DFT results

According to HSE06+BSE, tetragonal RuO4 (ruthenium oxide) (I-42m) (under an applied pressure of 6 GPa) has an optical gap (lowest bright exciton) of 2.935 eV.